Q: What does r²SCAN give for Ba2PdTl intermetallic (space group No. 164)?
A: The unit cell volume (4 atoms) is 147.8 Å³ and the volume per atom is 36.94 Å³.

Task: estimate the r²SCAN result for Mg2PbHg9S6Te6 (space group No. 8).
Answer: unit cell volume (48 atoms) 1480 Å³

Q: What does r²SCAN give for the tantalum boride Ta2B9 (space group No. 189)?
A: The unit cell volume is 90.31 Å³, the number of atoms in the cell is 11 and the volume per atom is 8.210 Å³.

Q: What does LDA give for the barium nickel ruthenium germanide BaNiRuGe2 (space group No. 22)?
A: The unit cell volume (20 atoms) is 386.5 Å³ and the volume per atom is 19.32 Å³.

Q: What does PBEsol give for the barium platinum oxide BaPtO3 (space group No. 186)?
A: The unit cell volume (Z = 2) is 153.5 Å³ and the volume per atom is 15.35 Å³.

Q: What does PET-OMATPES (a learned potential that was trained on r²SCAN), at its own relaxed structure and not DFT's give for claudetite I (As2O3)?
A: The unit cell volume (20 atoms) is 318.0 Å³.

Q: What does r²SCAN give for the titanium iron silicide Ti6FeSi2 (space group No. 189)?
A: The unit cell volume is 136.4 Å³ and the number of formula units Z is 1.

Q: What does PBE0 give for RhSb3 (space group Im-3)?
A: The unit cell volume is 790.7 Å³, the number of atoms in the cell is 32 and the volume per atom is 24.71 Å³.

Task: estimate the PET-OMat-S (machine-learned potential) result for Mg5PdSn intermetallic (space group No. 123).
Answer: unit cell volume (7 atoms) 151.1 Å³

Task: estimate the Stillinger-Weber (force field) result for Cd3HgSe4 (space group Pmm2).
Answer: unit cell volume 222.4 Å³ and number of formula units Z 1

Task: estimate the r²SCAN result for Ti2Ag (space group I4/mmm).
Answer: unit cell volume 102.4 Å³ and number of atoms in the cell 6

Task: estimate the r²SCAN result for the magnesium hafnium titanium oxide Mg2Hf3TiO10 (space group No. 8).
Answer: unit cell volume (32 atoms) 405.4 Å³

Task: estimate the rSCAN result for Au2CoSn (space group Fm-3m).
Answer: unit cell volume (Z = 4) 281.5 Å³

Task: estimate the PBE+D4 result for rock-salt LaN (space group Fm-3m).
Answer: unit cell volume 147.7 Å³ and number of formula units Z 4

Task: estimate the LDA result for the lithium gallium germanide LiGaGe (space group No. 216).
Answer: unit cell volume (Z = 4) 204.7 Å³

Task: estimate the MACE-MPA-0 (machine-learned potential) result for ScNbC2 (space group P4/mmm).
Answer: unit cell volume (Z = 1) 47.73 Å³

Task: estimate the PET-OMat-S+D3(BJ) (machine-learned potential) result for Bi4Se3Te3 (space group No. 160).
Answer: unit cell volume (hexagonal axes) 926.7 Å³ and number of formula units Z 3

Task: estimate the PET-MAD-S 1.6 (machine-learned potential) result for HfPdCuIn (space group F-43m).
Answer: unit cell volume 269.6 Å³ and number of formula units Z 4

Q: What does SOGGA give for CdB2C2 (space group No. 58)?
A: The unit cell volume is 106.0 Å³ and the number of formula units Z is 2.

Q: What does r²SCAN+rVV10 give for the barium scandium sulfide Ba5ScS6 (space group No. 12)?
A: The unit cell volume (Z = 2) is 701.8 Å³.

Q: What does PET-OMat-S (machine-learned potential) give for the cadmium oxide CdO (space group No. 136)?
A: The unit cell volume is 143.0 Å³ and the number of atoms in the cell is 8.

Q: What does r²SCAN give for NiTi2 intermetallic (space group No. 225)?
A: The unit cell volume (Z = 4) is 197.2 Å³.

Task: estimate the PBE result for quartz-type BPO4.
Answer: unit cell volume 180.2 Å³ and number of formula units Z 3

Q: What does r²SCAN+rVV10 give for BiC6F3 (space group No. 156)?
A: The unit cell volume (10 atoms) is 122.0 Å³ and the volume per atom is 12.20 Å³.